DFT results

crystal; space group; method; remark; result
tetragonal Ca4PtAu2Pb; P4/mmm; DFT (r2SCAN); -; "unit cell volume 194.2 Å³; number of atoms in the cell 8"
rhombohedral LaGaO3; R-3c; MS1; -; "unit-cell volume (hexagonal axes) 358.4 Å³; number of atoms in the cell 30"
Sc2InGaY2N6; C2; DFT (PBEsol); -; "cell volume 590.3 Å³; number of formula units Z 4"
orthorhombic Y2ZrP3; Fmmm; hybrid DFT (HSE06); -; "cell volume V 502.1 Å³; number of formula units Z 4; volume per atom 20.92 Å³"
monoclinic iridium ditelluride; C2/m; DFT (r2SCAN); -; unit cell volume (Z = 6) 436.7 Å³
hexagonal hafnium(III) nitride; P63mc; DFT (PBE); -; cell volume (4 atoms) 59.18 Å³
monoclinic Cu3BrF4; C2/c; DFT (r2SCAN); -; cell volume V (32 atoms) 447.0 Å³
monoclinic scandium sesquioxide; C2/m; MACE-MPA-0+D3(BJ) (machine-learned potential); -; "volume of the conventional unit cell 241.9 Å³; number of formula units Z 4"
2H-LiNbSe2; -; DFT (r2SCAN); -; "unit cell volume (Z = 2) 145.8 Å³; volume per atom 18.22 Å³"
rhombohedral PbHgS2; R3m; DFT (PBE); -; "volume of the unit cell (hexagonal axes, 12 atoms) 376.9 Å³; volume per atom 31.40 Å³"
ScAlO3; Cm; rigid-ion Morse (force field); -; "unit-cell volume 223.3 Å³; number of formula units Z 4"
orthorhombic La2Ir3Si5; Ibam; DFT (r2SCAN); -; "cell volume 703.6 Å³; number of atoms in the cell 40"
rhombohedral Ag2IrI6; R-3; DFT (LDA); -; "unit cell volume (hexagonal axes) 796.5 Å³; number of formula units Z 3; volume per atom 29.50 Å³"
PdF4; Fdd2; hybrid DFT (HSE06); doubtful; "conventional cell volume 523.6 Å³; number of atoms in the cell 40"
cubic PdPtSi; F-43m; vdW-DF3-opt2; -; "unit cell volume 185.4 Å³; number of atoms in the cell 12; volume per atom 15.45 Å³"
hexagonal TaCo6Ge6; P6/mmm; DFT (PBE); -; "cell volume 169.7 Å³; number of formula units Z 1; volume per atom 13.05 Å³"
orthorhombic V3B4; Immm; DFT (LDA); -; "unit cell volume 115.1 Å³; number of formula units Z 2"
NaCl-type strontium monotelluride; -; r2SCAN+rVV10, at 300 K with vibrations; -; "unit-cell volume 300.1 Å³; number of atoms in the cell 8"
rhombohedral carbon ditelluride; R-3c; r2SCAN+D3(BJ); -; unit cell volume (hexagonal axes, 72 atoms) 2494 Å³
monoclinic ordered Si0.5Ge0.5O2; P21; DFT (PBE); -; "unit cell volume 193.5 Å³; number of atoms in the cell 12"
orthorhombic CsSmGeSe4; P212121; r2SCAN+D3; -; "cell volume 871.4 Å³; number of formula units Z 4; volume per atom 31.12 Å³"
Ta4Pt; I4/m; EAM (force field); -; "volume of the unit cell (10 atoms) 178.0 Å³; volume per atom 17.80 Å³"
Pr3Mo2N6; I4/mmm; DFT (r2SCAN); -; conventional cell volume (22 atoms) 313.7 Å³
rhombohedral Zn8In7AlP8S8; R3m; B3LYP; -; "cell volume V (hexagonal axes) 2270 Å³; number of formula units Z 3; volume per atom 23.65 Å³"
monoclinic CsCdVBr6; C2; r2SCAN+U+rVV10; -; "cell volume V 658.3 Å³; number of formula units Z 2; volume per atom 36.57 Å³"
tetragonal Ni3Al2Si; P4/mmm; DFT (r2SCAN); -; "conventional cell volume 68.54 Å³; number of formula units Z 1; volume per atom 11.42 Å³"
orthorhombic HfVO4; Pmc21; DFT (LDA); -; "volume of the unit cell (Z = 2) 201.1 Å³; volume per atom 16.76 Å³"
hexagonal NbVN2; P-6m2; DFT (PBE); -; cell volume (Z = 1) 39.36 Å³
monoclinic vanadyl arsenate; Cc; DFT (r2SCAN); -; "unit cell volume (28 atoms) 350.0 Å³; volume per atom 12.50 Å³"
orthorhombic plumbous oxide; Pnma; rVV10; -; "cell volume (8 atoms) 156.1 Å³; volume per atom 19.51 Å³"
LaCoAl5; P4/mmm; MACE-MPA-0 (machine-learned potential); -; unit cell volume (Z = 1) 128.6 Å³
cubic magnesium monoxide; Fm-3m; MACE-MPA-0 (machine-learned potential); -; volume of the unit cell (Z = 4) 77.11 Å³